DFT results

DFT-r2SCAN predicts that Eu2YbCoC4 (space group C2/m) has a unit-cell volume of 252.0 Å³, a number of formula units Z of 2 and a volume per atom of 15.75 Å³.

DFT-r2SCAN gives diamond cubic Si (space group Fd-3m) a unit-cell volume (8 atoms) of 161.0 Å³.